{"formula": "Pd5LaRb2As2", "sg": "#139", "xc": "r2SCAN meta-GGA", "volume of the unit cell (20 atoms) [Å³]": 471.0}
{"formula": "Ag3MnS4", "sg": "#121", "xc": "DFT (PBEsol)", "volume of the unit cell (16 atoms) [Å³]": 329.5, "volume per atom [Å³]": 20.59}
{"formula": "tetragonal BiOCl", "sg": "#129", "xc": "r2SCAN0", "volume of the unit cell (6 atoms) [Å³]": 113.3}
{"formula": "Ba2RhNbO6", "sg": "Fm-3m", "xc": "PBE0-1/3", "volume of the unit cell (Z = 4) [Å³]": 519.7, "volume per atom [Å³]": 12.99}
{"formula": "Lu2NiS4", "sg": "#227", "xc": "PET-OMat-S (machine-learned potential)", "remark": "not the ground state", "volume of the unit cell (56 atoms) [Å³]": 1236}
{"formula": "BePbSSe", "sg": "#8", "xc": "DFT (PBEsol)", "volume of the unit cell [Å³]": 376.0, "number of atoms in the cell": 16}
{"formula": "PN2Br5", "sg": "#1", "xc": "r2SCAN+D3(BJ)", "volume of the unit cell [Å³]": 248.7, "number of formula units Z": 1}
{"formula": "MgPd5Au6", "sg": "Immm", "xc": "r2SCAN meta-GGA", "volume of the unit cell [Å³]": 390.2, "number of atoms in the cell": 24, "volume per atom [Å³]": 16.26}
{"formula": "CdAgCs2", "sg": "#160", "xc": "r2SCAN meta-GGA", "volume of the unit cell (hexagonal axes, 12 atoms) [Å³]": 668.6}
{"formula": "GaPbTe", "sg": "R-3m", "xc": "rev-vdW-DF2", "volume of the unit cell (hexagonal axes) [Å³]": 580.4, "number of atoms in the cell": 18, "volume per atom [Å³]": 32.25}
{"formula": "Sc4Co4Ge5Si2", "sg": "I4/mmm", "xc": "DFT (PBE)", "volume of the unit cell (Z = 4) [Å³]": 896.4, "volume per atom [Å³]": 14.94}
{"formula": "PbSnPBr", "sg": "#10", "xc": "DFT-LDA", "volume of the unit cell (8 atoms) [Å³]": 214.0, "volume per atom [Å³]": 26.75}
{"formula": "Zn2PdIr2FeTi2", "sg": "#115", "xc": "r2SCAN meta-GGA", "volume of the unit cell [Å³]": 109.6, "number of formula units Z": 1}
{"formula": "Al2Ag3PdZr2", "sg": "#156", "xc": "r2SCAN meta-GGA", "volume of the unit cell (Z = 1) [Å³]": 145.3, "volume per atom [Å³]": 18.17}
{"formula": "TaLiO2", "sg": "#194", "xc": "HSE06 hybrid DFT", "volume of the unit cell (8 atoms) [Å³]": 75.55, "volume per atom [Å³]": 9.443}
{"formula": "InB5N4P2", "sg": "#38", "xc": "r2SCAN+D3(BJ)", "volume of the unit cell (24 atoms) [Å³]": 303.3}
{"formula": "AlLiNa2F6", "sg": "#225", "xc": "DFT (PBEsol)", "volume of the unit cell (Z = 4) [Å³]": 427.5, "volume per atom [Å³]": 10.69}
{"formula": "Re2Nb3Sc", "sg": "#44", "xc": "DFT (PBE)", "volume of the unit cell [Å³]": 218.5, "number of formula units Z": 2}
{"formula": "GaMnTlSe3", "sg": "#11", "xc": "r2SCAN+rVV10", "volume of the unit cell [Å³]": 311.4, "number of formula units Z": 2}
{"formula": "VTaN2", "sg": "#164", "xc": "MACE-MPA-0 (machine-learned potential)", "volume of the unit cell (Z = 1) [Å³]": 39.83, "volume per atom [Å³]": 9.957}
{"formula": "Li2H4TeO6", "sg": "#12", "xc": "r2SCAN+rVV10", "volume of the unit cell (26 atoms) [Å³]": 214.0, "volume per atom [Å³]": 8.230}
{"formula": "fluorite-type SnO2", "sg": "#225", "xc": "MACE-MPA-0 (machine-learned potential)", "volume of the unit cell [Å³]": 132.4, "number of formula units Z": 4}
{"formula": "Ga2AlSb3", "sg": "P63mc", "xc": "DFT (PBEsol)", "volume of the unit cell (12 atoms) [Å³]": 344.7, "volume per atom [Å³]": 28.72}
{"formula": "Sc4N", "sg": "#64", "xc": "DFT (PBEsol)", "volume of the unit cell (20 atoms) [Å³]": 380.6}